AlBAs2 (space group R3m), at 15 GPa
functional: PET-OMat-S (machine-learned potential)
V/N: 16.3 Å^3/atom